DFT results

| compound | symmetry | case | theory | remark | result | lab value |
|---|---|---|---|---|---|---|
| CrMn2AsN | I-42m, No. 121 | - | DFT (r2SCAN) | - | EFG Vzz (Cr) -3.10 ×10²¹ V/m²; EFG asymmetry (Cr) 0.25; Cr quadrupolar coupling constant CQ (absolute value) 11.3 MHz; highest pure quadrupole resonance frequency of chromium 5.69 MHz; EFG Vzz (Mn) -8.28 ×10²¹ V/m²; EFG asymmetry (Mn) 0.25 | - |
| VRh2Ir8 | C2/m, No. 12 | - | DFT (r2SCAN) | - | volume 14.0 Å3/atom | - |
| AuAlSe2 | Ibam, No. 72 | H interstitial | hybrid DFT (HSE06) | further charges may be stable | transition level (+/−) above Ev 0.86 eV; transition level (+/−) below Ec 1.18 eV | - |
| SnSe2 | R-3m, No. 166 | - | r2SCAN + spin-orbit coupling | The undoped crystal's own electrons and holes change the coefficient by 10 μV/K or more up to 10¹⁹ per cm³ at 600 K and up to 10²⁰ at 900 K, and the second set's often at heavier doping and lower temperature too. Those values, of which some even have their sign reversed, hang on the gap, and on giving electrons and holes the same relaxation time. r2SCAN usually makes a gap too narrow. HSE06 gives these bands a gap of 0.95 eV | ratio of electrical conductivity to relaxation time at 300 K without doping 8.5e-05 ×10¹⁸ per Ω m s; ratio of electrical conductivity to relaxation time at 600 K without doping 0.077 ×10¹⁸ per Ω m s; ratio of electrical conductivity to relaxation time at 900 K without doping 0.91 ×10¹⁸ per Ω m s | - |
| 3C-SrIrO3 | - | - | DFT (r2SCAN) | - | modulus of rigidity 64 GPa; tensile modulus 172 GPa | - |
| Ca4As3 | I-43d, No. 220 | - | r2SCAN+rVV10 | - | formation enthalpy -1.34 eV per atom | - |
| ZnTiTeO6 | P-31c, No. 163 | n-type carriers | r2SCAN + spin-orbit coupling | - | Seebeck coefficient S at T = 600 K and doping concentration 1e+18 cm⁻³ -650 μV/K; Seebeck coefficient S at T = 600 K and doping concentration 1e+19 cm⁻³ -452 μV/K; Seebeck coefficient S at T = 600 K and doping concentration 1e+20 cm⁻³ -261 μV/K; Seebeck coefficient S at T = 600 K and doping concentration 1e+21 cm⁻³ -102 μV/K | - |
| GaScIn2N4 | Cm, No. 8 | ε_biax = -2% in the (100) plane | hybrid DFT (HSE06) | - | lowest zone-centre optic mode frequency (negative when imaginary) 125.7 cm^-1 | - |
| ThB4 | P4/mbm | - | DFT (r2SCAN) | - | bare conduction-electron plasma energy Ep 4.90 eV; minimum principal-axis bare plasma energy ħω_p,min 4.10 eV; lowest volume plasmon energy Ep 17.77 eV; quasi-static Q_LSPR (−ε1/ε2) at 633 nm 0.05; solar absorptivity of the opaque material 47 %; daylight transmittance of a 10 nm film 38 % | - |
| Cu2Sn2Te3 | P2_1/c, No. 14 | pressure: 1 GPa | DFT (PBEsol) | - | longest Cu–neighbour distance in the first coordination sphere 2.987 Å; relative change in volume ΔV/V0 -2.483 % | - |
| Sc3C2F | Immm | - | DFT (r2SCAN) | - | CIELAB lightness L* 64; CIE 1976 a* coordinate 0.00; color parameter b* 4; CIELAB chroma C* 4 | - |
| CsPbRhF6 | Imma, No. 74 | - | DFT (r2SCAN) | - | EFG Vzz (Cs) 5.92 ×10²¹ V/m²; EFG asymmetry (Cs) 0.14; Cs quadrupolar coupling constant CQ (absolute value) 0.491 MHz; highest pure quadrupole resonance frequency of cesium 0.105 MHz; EFG Vzz (Pb) -19.2 ×10²¹ V/m²; EFG asymmetry (Pb) 0.72 | - |
| LaMg2Al9 | R-3m | (10-11) surface, ending in half a plane of La over Al | DFT (r2SCAN) | - | direction-averaged surface stress (tensile positive) 0.8 N/m | - |
| SrRu2GeAs | I4mm, No. 107 | ε_biax = +2% in the (001) plane | PBEsol+DMFT | - | calculated band-gap energy 0.00 eV | - |
| orthorhombic perovskite CuSeO3 | - | - | DFT (r2SCAN) | - | single-crystal elastic constant C11 100 GPa; single-crystal elastic constant C12 40.6 GPa; single-crystal elastic constant C13 7.3 GPa; single-crystal elastic constant C22 143 GPa; single-crystal elastic constant C23 54.3 GPa; single-crystal elastic constant C33 95.5 GPa | - |
| NiNTe | P2_1/c, No. 14 | - | r2SCAN+rVV10 | - | R(450 nm) 40 %; R(550 nm) 33 %; R(633 nm) 38 %; R(650 nm) 38 % | - |
| Rb2CoF4 | I4/mmm, No. 139 | - | r2SCAN+U | - | Néel temperature TN 50 K; mean-field estimate of the ordering temperature 120 K; Curie–Weiss temperature -123 K; energy span of the magnon dispersion 21 meV; maximum magnon velocity v_max 9.2 km s⁻¹ | Néel temperature 101 K (K2NiF4 type) |
| Cmcm ScGe(001) on P-3m1 Pr2O2Se(0001) | - | - | r2SCAN+rVV10 | - | minimum distance across the interface d_min 1.98 Å; interface dipole potential step ΔV 0.89 eV | - |
| Ba3SrRu2O9 | C2/c, No. 15 | - | DFT (r2SCAN) | - | EFG Vzz (Sr) -3.08 ×10²¹ V/m²; EFG asymmetry (Sr) 0.96; Sr quadrupolar coupling constant CQ (absolute value) 22.7 MHz; highest pure quadrupole resonance frequency of strontium 3.49 MHz; EFG Vzz (Ru) -2.01 ×10²¹ V/m²; EFG asymmetry (Ru) 0.59 | - |
| La6MgTe8 | Fm-3m, No. 225 | - | r2SCAN+rVV10 | - | density of states at the Fermi energy 0.34 per eV per atom | - |
| Mn2P3O10 | P-1, No. 2 | - | r2SCAN+U shifted to the HSE06 gap | - | index of refraction at 48° to the b-axis for a wavelength of 589 nm 1.59; refractive index at 589 nm at 6° to the c axis 1.63; refractive index at 589 nm in a direction 34° from the a axis 1.93 | - |
| LaCuGa4 | Cmcm, No. 63 | - | DFT (r2SCAN) | - | R(450 nm) 63 %; R(550 nm) 67 %; R(633 nm) 68 %; R(650 nm) 68 % | - |
| BaZn(CO3)F2 | P6_3/m, No. 176 | H interstitial, in the growth environment that most promotes this defect | r2SCAN with HSE06 band edges | - | defect formation energy at the valence band maximum (q = +1) -2.05 eV; defect formation energy at the valence band maximum (q = -1) 7.37 eV | - |
| MgHg2SSe2 | Cmc2_1, No. 36 | - | hybrid DFT (HSE06) | - | calculated smallest valence-to-conduction band gap at the same k-point 1.296 eV; reciprocal of the direction-averaged inverse hole effective mass 0.311 m0 | - |
| Ag(111) on Ni2Si(210) (Co2Si structure) | - | - | r2SCAN+rVV10 | - | work of separation (WoS) 2.42 J/m2; work of adhesion Wad (at most 2γ_metal) 2.42 J/m2; wetting angle 17 degrees; equilibrium interface separation deq 2.12 Å | - |
| MgZn2Te3 | Cc, No. 9 | Mn atom occupying a Mg lattice site, in the growth environment that most promotes this defect | r2SCAN+rVV10 with HSE06 band edges | - | defect formation energy at the valence band maximum (q = -1) 2.71 eV; defect formation energy at the valence band maximum (q = -2) 6.05 eV | - |
| Ni3Cu | Pmmm, No. 47 | - | DFT (r2SCAN) | - | volume dependence of the magnetic moment, ∂ln m/∂ln V 0.96; modulus of hydrostatic compression 203 GPa | - |
| MnNi7Sb2As2 | I4/mmm, No. 139 | - | DFT (r2SCAN) | - | magnetic moment on the manganese atom 3.61 Bohr magnetons; magnetic moment on the arsenic atom -0.03 Bohr magnetons | - |
| Ac2NPo | P4/nmm | - | DFT (r2SCAN) | - | density 9.15 g cm⁻³; cohesion energy 4.93 eV per atom; D(EF) 0.493 per eV per atom | - |
| film of monoclinic ZrO2(111) on tetragonal InGaAs2(100) [zincblende (110)] | - | - | r2SCAN+rVV10 | - | work of interfacial separation 0.740 J/m2; minimum distance across the interface d_min 1.92 Å; interface dipole potential step ΔV -0.170 eV | - |
| film of rhombohedral SrSn2As2(0001) on trigonal MgI2(0001) | - | - | r2SCAN+rVV10 | this method failed a lab check: work of separation | work of interfacial separation 0.226 J/m2 | - |
| Sr2LaSbO6 | R-3, No. 148 | - | DFT (r2SCAN) | - | maximum polar-mode LO frequency ωLO 688 cm^-1 | - |